crystal  symmetry  method  remark  result
Th2Se5  Pbcn  DFT-r2SCAN  -  net moment per formula unit 0.00 μB
orthorhombic K2Li3GaSe4  Ibam  DFT-HSE06  -  net moment per formula unit 0.00 μB
LuTmIn2  Fm-3m  DFT-PBE  another spin order may be lower  net moment 1.21 μB per formula unit
scheelite GdNbO4  -  DFT-r2SCAN  -  total spin moment 0.00 μB/formula unit